With DFT (PBEsol), we obtain for cubic V3Fe (Fm-3m) a cell volume (Z = 4) of 190.6 Å³. Calculations on BaTi2O5 (C2) with DFT (r2SCAN) yield a cell volume (48 atoms) of 612.5 Å³ and a volume per atom of 12.76 Å³. With r2SCAN+rVV10, we obtain for triclinic AgNbSiS4 (P-1) a cell volume (Z = 4) of 583.8 Å³. With PET-OMAD-S (machine-learned potential), we obtain for monoclinic Sc3InAl2N6 (Cm) a cell volume (Z = 2) of 312.2 Å³.